Simulation summary

## α′-Ga2S3 (Cc, no. 9), mobile holes (h⁺)
r2SCAN + SOC results
Seebeck coefficient (1e+18 cm⁻³ doping, 600 K): 705 μV/K
Seebeck coefficient (1e+19 cm⁻³ doping, 600 K): 507 μV/K
Seebeck coefficient (1e+20 cm⁻³ doping, 600 K): 311 μV/K
Seebeck coefficient (1e+21 cm⁻³ doping, 600 K): 130 μV/K

## MgSbSe2I (C2/m), +1.6% uniaxial strain along [100], other dimensions held
HSE06 results
computed lowest direct bandgap: 1.924 eV

## TaCl4F (I-4, no. 82)
r2SCAN+rVV10 results
ΔE_hull: 0.0 meV atom⁻¹
atomisation energy per atom: 4.44 eV per atom
crystallographic density Dx: 3.64 g/cm³
energy of formation including the spin-orbit interaction: -2.028 eV per atom
experimental value: density = 3.57 g/cm³ (tetragonal, calculated from X-ray cell)

## GdCeCl3 (C2/m, no. 12)
r2SCAN+U shifted to the HSE06 gap results
zero-frequency electronic refractive index: 2.76
electronic part of the relative permittivity (εel): 7.62
589 nm refractive index: 2.36
static electronic birefringence: 0.178
589 nm birefringence: 1.419
direct absorption onset at α = 1 μm⁻¹: 1.10 eV

## Cd2GeSe4 (I-42m, no. 121)
TASK results
electron band mass: 0.27 m_e

## SnNi6Y12 (Im-3, no. 204)
r2SCAN results
DOS at EF with SOC: 0.85 per eV per atom

## Ag2Ca3Ge4 (C2/m, no. 12)
r2SCAN results
absorptive part of the interband relative permittivity at 0.5 eV: 29
absorptive part of the interband relative permittivity at 0.75 eV: 26
absorptive part of the interband relative permittivity at 1 eV: 17
absorptive part of the interband relative permittivity at 1.25 eV: 11
absorptive part of the interband relative permittivity at 1.5 eV: 12
absorptive part of the interband relative permittivity at 2 eV: 11

## In3GaP4 (P-43m)
r2SCAN+rVV10 results
crystallographic density Dx: 4.65 g/cm³
E_hull (compound itself excluded from the hull): 18 meV atom⁻¹
atomisation energy per atom: 3.52 eV per atom

## Zn2Al2S5 (P21), electrons
HSE06 + SOC results
Seebeck coefficient (1e+18 cm⁻³ doping, 600 K): -431 μV/K
Seebeck coefficient (1e+19 cm⁻³ doping, 600 K): -242 μV/K
Seebeck coefficient (1e+20 cm⁻³ doping, 600 K): -125 μV/K

## La5CaS8 (I-4, no. 82)
r2SCAN results
computed energy band gap: 0.00 eV

## CsBrF (I4/mmm)
PET-MAD-S 1.6 (machine-learned potential) results
bulk modulus B0: 20 GPa

## Au4SnSb3 (Pm-3m)
r2SCAN results
L* (CIELAB colour): 92
color coordinate a*: 0.00
CIELAB b*: -1
metric chroma C*ab: 1